compound, space group, experiment, theory, result
YTiIr2Ga, I-4m2, -, r²SCAN, shear modulus 26.3 GPa; E-modulus 74.7 GPa; Poisson coefficient 0.42; theoretical density 10.7 g/cm3; bulk modulus (K) 154 GPa; universal elastic anisotropy index 1.7
Nb5PdRh4, P4/mmm, -, r²SCAN, shear modulus 80.1 GPa; E-modulus 215 GPa; Poisson coefficient 0.34; theoretical density 10.4 g/cm3; bulk modulus (K) 228 GPa; universal elastic anisotropy index 2.1
Nd6Pd13Zn4, Im-3m, -, r²SCAN, shear modulus 44.0 GPa; E-modulus 117 GPa; Poisson coefficient 0.33; theoretical density 9.39 g/cm3; bulk modulus (K) 114 GPa; universal elastic anisotropy index 0.31
Cu2GaSSe2, Cc, -, r²SCAN, shear modulus 27.0 GPa; E-modulus 72.5 GPa; Poisson coefficient 0.34; theoretical density 5.30 g/cm3; bulk modulus (K) 75.7 GPa; universal elastic anisotropy index 0.93
Cu2IrO6, Pnnm, -, r²SCAN, shear modulus 60.1 GPa; E-modulus 154 GPa; Poisson coefficient 0.28; theoretical density 7.35 g/cm3; bulk modulus (K) 102 GPa; universal elastic anisotropy index 0.91
Ni2O6PaRb3, C2/m, -, r²SCAN+U, shear modulus 44.4 GPa; E-modulus 115 GPa; Poisson coefficient 0.30; theoretical density 6.52 g/cm3; bulk modulus (K) 94.5 GPa; universal elastic anisotropy index 0.38
Nb5S2, C2/c, -, r²SCAN, shear modulus 57.5 GPa; E-modulus 157 GPa; Poisson coefficient 0.36; theoretical density 7.64 g/cm3; bulk modulus (K) 188 GPa; universal elastic anisotropy index 0.80
NbPd4Ti5, P4/mmm, -, r²SCAN, shear modulus 34.1 GPa; E-modulus 94.9 GPa; Poisson coefficient 0.39; theoretical density 7.84 g/cm3; bulk modulus (K) 149 GPa; universal elastic anisotropy index 5.5
K3Ge(OH)S3·H2O, P-1, "K3GeS3(OH)(H2O) (triclinic): density 2.306 g/cm³ (203 K, calculated from X-ray cell)", r²SCAN, shear modulus 10.6 GPa; E-modulus 26.9 GPa; Poisson coefficient 0.27; theoretical density 2.30 g/cm3; bulk modulus (K) 18.9 GPa; universal elastic anisotropy index 0.67
AuInTe4Zn2, Pmn21, -, r²SCAN, shear modulus 20 GPa; E-modulus 53 GPa
AuLaMgSi2, I-4m2, -, r²SCAN, shear modulus 53.2 GPa; E-modulus 134 GPa; Poisson coefficient 0.26; theoretical density 6.93 g/cm3; bulk modulus (K) 92.1 GPa; universal elastic anisotropy index 0.13
CaNSnSr, Cmcm, -, r²SCAN, shear modulus 32.4 GPa; E-modulus 79.7 GPa; Poisson coefficient 0.23; theoretical density 4.54 g/cm3; bulk modulus (K) 47.0 GPa; universal elastic anisotropy index 0.72
Ca2O6PbTi, R3, -, r²SCAN, shear modulus 55 GPa; E-modulus 145 GPa
Ba3C8O16Sr, P1, -, r²SCAN, shear modulus 14.1 GPa; E-modulus 38.1 GPa; Poisson coefficient 0.36; theoretical density 3.44 g/cm3; bulk modulus (K) 42.4 GPa; universal elastic anisotropy index 4.5
Cr2P3V, P63/mcm, -, r²SCAN, shear modulus 77 GPa; E-modulus 189 GPa
Pd4Ru5V7, P4mm, -, r²SCAN, shear modulus 65 GPa; E-modulus 177 GPa
Be2O7SiY2, P-421m, -, LDA, shear modulus 98 GPa; E-modulus 249 GPa
Cr2GeNi9, P4/mmm, -, r²SCAN, shear modulus 94.8 GPa; E-modulus 245 GPa; Poisson coefficient 0.29; theoretical density 8.88 g/cm3; bulk modulus (K) 199 GPa; universal elastic anisotropy index 1.2
CaMgSe2, R-3m, -, r²SCAN, shear modulus 37.3 GPa; E-modulus 92.4 GPa; Poisson coefficient 0.24; theoretical density 3.98 g/cm3; bulk modulus (K) 58.5 GPa; universal elastic anisotropy index 0.01
Ir2O6Pb, P-31m, -, r²SCAN, shear modulus 44 GPa; E-modulus 114 GPa
Ge6Pr2Zn3, Cmcm, -, r²SCAN, shear modulus 52.2 GPa; E-modulus 129 GPa; Poisson coefficient 0.23; theoretical density 6.92 g/cm3; bulk modulus (K) 80.5 GPa; universal elastic anisotropy index 0.06
Ge3HoNi, Cmmm, -, r²SCAN, shear modulus 67.6 GPa; E-modulus 168 GPa; Poisson coefficient 0.24; theoretical density 8.32 g/cm3; bulk modulus (K) 107 GPa; universal elastic anisotropy index 0.23
BaRu2Sb2, I4/mmm, -, r²SCAN+rVV10, shear modulus 38.4 GPa; E-modulus 96.8 GPa; Poisson coefficient 0.26; theoretical density 8.04 g/cm3; bulk modulus (K) 54.4 GPa; universal elastic anisotropy index 2.4
AsLiYb, Pnma, -, r²SCAN, shear modulus 37.0 GPa; E-modulus 88.1 GPa; Poisson coefficient 0.19; theoretical density 7.10 g/cm3; bulk modulus (K) 43.8 GPa; universal elastic anisotropy index 1.1
Bi5Fe2O12, C2/m, -, r²SCAN+U, shear modulus 47.3 GPa; E-modulus 127 GPa; Poisson coefficient 0.34; theoretical density 8.66 g/cm3; bulk modulus (K) 132 GPa; universal elastic anisotropy index 0.31
Ga2Mg4N, I41/amd, -, r²SCAN, shear modulus 62 GPa; E-modulus 146 GPa
GaMnNiZn, F-43m, -, r²SCAN, shear modulus 32.4 GPa; E-modulus 90.0 GPa; Poisson coefficient 0.39; theoretical density 7.98 g/cm3; bulk modulus (K) 133 GPa; universal elastic anisotropy index 47
Cr2IrMnO8, Cmmm, -, r²SCAN+U, shear modulus 110 GPa; E-modulus 285 GPa; Poisson coefficient 0.30; theoretical density 6.74 g/cm3; bulk modulus (K) 234 GPa; universal elastic anisotropy index 2.5
ScMgPd2, P4/mmm, -, r²SCAN, shear modulus 37.4 GPa; E-modulus 101 GPa; Poisson coefficient 0.35; theoretical density 6.94 g/cm3; bulk modulus (K) 109 GPa; universal elastic anisotropy index 0.77
B6Hf2Sc, P6/mmm, -, r²SCAN, shear modulus 244 GPa; E-modulus 544 GPa; Poisson coefficient 0.12; theoretical density 8.69 g/cm3; bulk modulus (K) 236 GPa; universal elastic anisotropy index 0.10
Sr5Sb3F, I4/mcm, -, r²SCAN+rVV10, shear modulus 24.9 GPa; E-modulus 61.1 GPa; Poisson coefficient 0.22; theoretical density 4.69 g/cm3; bulk modulus (K) 37.0 GPa; universal elastic anisotropy index 0.19
Y3IrO, Cmcm, -, r²SCAN, shear modulus 40.9 GPa; E-modulus 108 GPa; Poisson coefficient 0.32; theoretical density 7.76 g/cm3; bulk modulus (K) 103 GPa; universal elastic anisotropy index 0.62